* Cd5Se4S in I-4: HSE06 hybrid DFT calculated energy gap 1.6 eV
* Sr6Pd2O in P21/c: r2SCAN meta-GGA electric field gradient V_zz at O 1.68 ×10²¹ V/m², EFG asymmetry parameter η at the O site 0.45, magnitude of the O quadrupole coupling constant 1.04 MHz, maximum oxygen nuclear quadrupole resonance (NQR) frequency 0.300 MHz
* MgAg4Ga4 in C2/m: r2SCAN meta-GGA interband part of Im ε(ω) at a photon energy of 0.5 eV 113, interband part of Im ε(ω) at a photon energy of 0.75 eV 71, interband part of Im ε(ω) at a photon energy of 1 eV 56, interband part of Im ε(ω) at a photon energy of 1.25 eV 42, interband part of Im ε(ω) at a photon energy of 1.5 eV 27, interband part of Im ε(ω) at a photon energy of 2 eV 15
* NaSbBr2F4 in P42/m: r²SCAN+SOC r2SCAN-calculated gap including spin-orbit effects 2.97 eV
* Mo3Sb in Pm-3n, +2% equibiaxial strain in (001): r2SCAN meta-GGA volume per atom 17 Å^3/atom
* Rb2NiO2 (211) surface in I4/mmm: r²SCAN+U surface energy γ 0.3 J/m^2
* Ba7SiO4(BO3)3Br in P63mc: r2SCAN meta-GGA O 2p orbital occupancy per atom 5.2, barycentre of the filled part of the O 2p band referenced to the valence band edge E_v -2.26 eV, Br 4p orbital occupancy per atom 5.7, barycentre of the filled part of the Br 4p band referenced to the valence band edge E_v -1.86 eV
* CoPt2Cu2 in P-3m1, under uniaxial strain of -1.2% in the [0001] direction: r2SCAN meta-GGA volume per atom 13 Å^3/atom
* Ti5N4 in P-3m1: r2SCAN meta-GGA density 5.23 g/cm³, energy relative to competing phases 34 meV per atom, cohesive energy per atom 6.52 eV atom⁻¹, N(E_F) 0.42 per eV per atom
* chalcopyrite CuGaTe2, neutral vacancy on the Cu sublattice, Cu-rich chemical potentials: r²SCAN+rVV10 E_form 0.1 eV
* TbNiGa in Pnma: r2SCAN meta-GGA L* value 78, a* (CIELAB colour) 1, CIE 1976 b* coordinate 7, C* 7
* BaSrMgSbP in Cmc21: r²SCAN and r²SCAN+rVV10 refractive index for light polarized along the a axis 2.833, n (E ∥ b) 2.806, index of refraction for c-polarized light 2.853
* InP0.4375Sb0.5625/In0.1875Ga0.8125As0.375Sb0.625 on GaSb(001): HSE06+SOC electron barrier from InP0.4375Sb0.5625 into In0.1875Ga0.8125As0.375Sb0.625 -0.018 eV, hole barrier from InP0.4375Sb0.5625 into In0.1875Ga0.8125As0.375Sb0.625 -0.085 eV, calculated bandgap of InP0.4375Sb0.5625 0.376 eV, calculated bandgap of In0.1875Ga0.8125As0.375Sb0.625 0.272 eV
* MnZn3Pt12 in Im-3m: DFT (PBEsol) net magnetic moment μ 0.2 μB/atom
* CeAgMnF6 in P-31c: r²SCAN+U electric field gradient V_zz at Ag 4.37 ×10²¹ V/m², EFG asymmetry parameter η at the Ag site 0.00, electric field gradient V_zz at Mn 2.86 ×10²¹ V/m², EFG asymmetry parameter η at the Mn site 0.00, magnitude of the Mn quadrupole coupling constant 22.8 MHz, maximum manganese nuclear quadrupole resonance (NQR) frequency 6.84 MHz
* Nb4Cr2Si5 in Ibam: r2SCAN meta-GGA net magnetic moment μ 0.0 μB/atom
* Ba2(NO3)(OH)3 in P-62m: r2SCAN meta-GGA (remark: signs depend on the cell's orientation) nonlinear optical coefficient d11 0.16 pm/V
* Cs2ThI6 in P-3m1: HSE06 hybrid DFT calculated energy gap 4.0 eV
* ScAlO3 perovskite in Pnma: r2SCAN meta-GGA formation enthalpy -3.6 eV atom⁻¹
* Zn2STe in I-42d: DFT (PBEsol) direction-averaged optical dielectric constant 7.759, isotropically averaged refractive index n(λ → ∞) 2.786, n_e − n_o 0.026
* W5Si3 on AlN(10-10): r2SCAN meta-GGA interfacial energy σ 2.73 J/m^2
* Cu2HgSnS4 in I-42m: r²SCAN+SOC (remark: The undoped crystal's own electrons and holes change the coefficient by 10 μV/K or more up to 10¹⁹ per cm³ at 300 K, up to 10²⁰ at 600 K and up to 10²⁰ at 900 K, and the second set's often at heavier doping and lower temperature too. Those values, of which some even have their sign reversed, hang on the gap, and on giving electrons and holes the same relaxation time. r2SCAN usually makes a gap too narrow. HSE06 gives these bands a gap of 0.70 eV) Seebeck coefficient S_a of the undoped material at room temperature -60 uV/K, Seebeck coefficient S_a of the undoped material at 600 K -43 uV/K, Seebeck coefficient S_a of the undoped material at 900 K -37 uV/K, undoped c-axis Seebeck coefficient at room temperature -75 uV/K, undoped c-axis Seebeck coefficient at 600 K -63 uV/K, undoped c-axis Seebeck coefficient at 900 K -61 uV/K
* Au2Ag in I4/mmm, (001) surface, 12.3 Å film: BEEF-vdW (remark: doubtful: the k-mesh, or the interpolation on it, may be too coarse) density of states N(E) averaged over approximately E_F ± 0.2 eV 0.300 states/eV per atom
* MgZn2Cl6 in Pmmn: HSE06 hybrid DFT calculated energy gap 5.6 eV
* Ta2Ni9Al in P4/mmm: r2SCAN meta-GGA total DOS at the Fermi energy calculated with SOC 0.54 per eV per atom, atomization energy per atom with SOC 5.33 eV atom⁻¹
* Mn2Te in Cmcm: PBEsol+DMFT (remark: not the ground state) long-time d-shell moment in the paramagnet (maximum over sites) 3.086 μ_B, maximum equal-time d-shell moment 3.368 μ_B
* Cu5ZnGe in C2/c: r2SCAN meta-GGA average QTAIM atomic volume of Cu 12.1 Å³, average QTAIM atomic volume of Zn 12.3 Å³, average QTAIM atomic volume of Ge 15.5 Å³
* Y6BiO12 in R-3: r2SCAN meta-GGA formation enthalpy -3.2 eV atom⁻¹
* SbB3O6 in C2: r2SCAN meta-GGA (remark: signs depend on the cell's orientation) Pockels coefficient r32 -1.33 pm/V, Pockels coefficient r52 0.65 pm/V
* Mg9Zn3As4Te6 in P3m1: r²SCAN+rVV10 modulus of rigidity 29 GPa, modulus of elasticity in tension 75 GPa
* Ca2Pd2Pt in Immm: r2SCAN meta-GGA (remark: metallic, and in good metals electrons carry most of the heat) Pugh's ductility index (B/G) 2.88, v_l 4.07 km s⁻¹, transverse speed of sound 1.98 km s⁻¹, Debye-averaged speed of sound 2.23 km s⁻¹, Debye temperature θ_D 241 K, κ_min 0.59 W m-1 K-1
* Ti4CuAu3 in P4mm: r2SCAN meta-GGA incompressibility 154 GPa